P2$_1$/c Ba$_2$TiO$_4$(10$\bar{1}$) with a P4$_1$2$_1$2 MgAs$_4$(100) overlayer by r2SCAN+rVV10 => work of separation 0.80 J/m², shortest distance across 1.86 Å, interface dipole 1.22 eV